Computed values

Calculations on Mn₂Fe₂Ru (C2/m, no. 12) with DFT (r2SCAN) yield a cell volume per atom of 12.9 Å3/atom.